1. monoclinic ordered CdBr1.5Cl0.5 (Pm): r2SCAN+rVV10 E above hull 3 meV per atom, cohesive energy 2.54 eV/atom, crystal density 4.97 g cm⁻³
2. cubic ordered Zr0.5Ti0.5Cl3 (Fm-3m): DFT (r2SCAN) (remark: not the ground state) atomic volume 30 Å^3/atom
3. Tl6SCl4 (P4/mnc): r2SCAN+rVV10 single-axis rms displacement u_rms (Tl, 0 K) 0.047 Å, single-axis rms displacement u_rms (S, 0 K) 0.058 Å, single-axis rms displacement u_rms (Cl, 0 K) 0.070 Å
4. monoclinic Br2C4F6Te (C2/c), P = 3 GPa: rVV10 atomic volume 15 Å^3/atom
5. tetragonal Al5NbNi4 (P4/mmm): DFT (r2SCAN) G-modulus 90.1 GPa, Young's modulus E 230 GPa, Poisson coefficient 0.28, crystal density 6.05 g cm⁻³, incompressibility K 171 GPa, universal anisotropy index A^U 0.73
6. tetragonal Si8W (I4/mmm): hybrid DFT (HSE06) computed energy gap 0.0 eV
7. orthorhombic NiB(010) on W(100) (Im-3m), lattice match 4: r2SCAN+rVV10 W_sep 4.50 J m-2, shortest interatomic distance across the interface 2.33 Å, contact potential difference Φ(film) − Φ(substrate) 0.636 eV
8. tetragonal Ni2RuY3 (P4/mmm): DFT (r2SCAN) magnitude of the Ru quadrupole coupling constant 41.2 MHz, highest nuclear quadrupole resonance frequency of ruthenium 12.3 MHz
9. triclinic O9Ru2Sr3 (P-1): DFT (r2SCAN) E above hull 19 meV per atom, cohesive energy 5.11 eV/atom, crystal density 5.19 g cm⁻³
10. tetragonal ordered Ga0.75Al0.25N (I-42m), -3% [001] uniaxial strain: DFT (r2SCAN) atomic volume 11 Å^3/atom
11. Ba2Bi2O2Te3 (C2/m), (20-1) surface: DFT (r2SCAN) VBM depth below vacuum 5.1 eV
12. monoclinic BeI4Rb2 (P2_1/m): r2SCAN+rVV10 atomic volume 40 Å^3/atom
13. Nb3Ni2 (P63/mmc): DFT-PBEsol atomic volume 16 Å^3/atom
14. BaBiAs (P21/m): r2SCAN+rVV10 Vzz at the Ba nucleus 1.66 ×10²¹ V/m², η of the EFG at Ba 0.73, magnitude of the Ba quadrupole coupling constant 9.49 MHz, highest nuclear quadrupole resonance frequency of barium 5.14 MHz, Vzz at the Bi nucleus -84.4 ×10²¹ V/m², η of the EFG at Bi 0.05
15. hexagonal CdMgSe3Zn (P6_3mc): MACE-MPA-0 (machine-learned potential) atomic volume 27 Å^3/atom
16. orthorhombic CdMg2Pd3Zn2 (Immm): DFT (r2SCAN) near-Fermi-level density of states (DOS, window half-width ≈ 0.4 eV) 0.244 states/eV per atom, maximum zone-centre phonon frequency ω_max of the modelled cell 266.5 cm-1, E_mix (ref. Mg3Pd3Zn2 and Cd3Pd3Zn2, both Immm) -17.51 meV per atom
17. monazite-type O4PY(010) surface, half a layer of O termination above O: DFT (r2SCAN) vertical relaxation of surface oxygen (negative towards the centre of the slab) -0.17 Å
18. monoclinic AsPd2Sn (P2_1/c): r2SCAN, with independent particles imaginary refractive index k of the film at 365 nm 2.53, film RI at 365 nm 2.06
19. orthorhombic AlCuMg (Imma): DFT-PBEsol near-Fermi-level density of states (DOS, window half-width ≈ 0.4 eV) 0.271 states/eV per atom
20. monoclinic LaNa3Pu2S6 (C2/m): DFT (r2SCAN) E above hull 1 meV per atom, cohesive energy 4.62 eV/atom, crystal density 5.03 g cm⁻³, ΔEf with SOC -1.989 eV/atom
21. orthorhombic AuNiPd4 (Pmmm): DFT (r2SCAN) interband contribution to ε2 at 3 eV 11, interband contribution to ε2 at 5 eV 4.9
22. hexagonal Nb3NiS6 (P6_322): DFT (r2SCAN) G-modulus 63.0 GPa, Young's modulus E 153 GPa, Poisson coefficient 0.21, crystal density 5.04 g cm⁻³, incompressibility K 84.8 GPa, universal anisotropy index A^U 0.33 [measured: density 5.15 g/cm³ (X-ray)]
23. orthorhombic Al4CoRhY2 (Amm2): DFT (r2SCAN) average Bader charge of Y 1.62 e, average Bader charge of Co -3.33 e, average Bader charge of Rh -3.60 e, average Bader charge of Al 0.92 e
24. KCuF6 (R-3): PET-MAD-S 1.6 (machine-learned potential) bulk modulus 24 GPa